DFT results

CuMnAsO6 in P-31c by r2SCAN+U => orbital-resolved DOS at EF for Cu 3d (eV⁻¹ per Cu atom) 0.47, orbital-resolved DOS at EF for Mn 3d (eV⁻¹ per Mn atom) 0.17, orbital-resolved DOS at EF for As 4s (eV⁻¹ per As atom) 0.004, orbital-resolved DOS at EF for As 4p (eV⁻¹ per As atom) 0.008, orbital-resolved DOS at EF for O 2p (eV⁻¹ per O atom) 0.25
NaBaTaReO6(110) surface in F-43m by PBEsol => surface energy 1.5 J m-2
amorphous Zn60W20Sn11In9 oxide by r2SCAN with HSE06's shift (remark: a learned potential made the glass) => calculated Tauc band gap 3.33 eV, refractive index (633 nm) 2.015
Ag2Cu3Al2 in C2/m, -3% uniaxial strain along [001], other dimensions held by r2SCAN => lowest zone-centre optic mode frequency (negative when imaginary) 78.35 cm⁻¹
Ba2LuO3F in P4/nmm by PBEsol => hole effective mass (harmonic mean over directions) 1.369 m0, Hill shear modulus 39.20 GPa, E_VRH 102.5 GPa, elastic tensor component C11 147.5 GPa, elastic tensor component C12 57.12 GPa
CoCuSb2 in P-3m1 by r2SCAN => hyperbolic bandwidth 0.00 eV, mean imaginary part of the interband dielectric function from 800 to 2500 nm 29
Sr3Er2UAs6 in C2/m by r2SCAN+rVV10 => volume 27 A^3/atom
HfTiNbPt in P4mm by r2SCAN (remark: metallic, and in good metals electrons carry most of the heat) => K/G 2.98, longitudinal speed of sound 4.45 km/s, transverse wave speed cT 2.14 km/s, average acoustic velocity 2.41 km/s, Debye temperature θD 276 K, κL,min 0.72 W m-1 K-1
Sc3Rh2 in P-3m1 by r2SCAN => E_f -0.8 eV per atom
Zr4Mo3Re5 in P-6m2 by r2SCAN => volume 18 A^3/atom
CaCuIn6 in P4/mmm by r2SCAN => worst-axis ρ0λ 20.5 ×10⁻¹⁶ Ω m²
Cu2SiSe3(100) surface in Imm2, 11.7 Å film by r2SCAN => VBM depth below vacuum 5.2 eV